{"compound": "Pd3Au3In", "space_group": "R-3m", "method": "DFT (r2SCAN)", "bandgap calculated with spin–orbit coupling (SOC) [eV]": 0.00}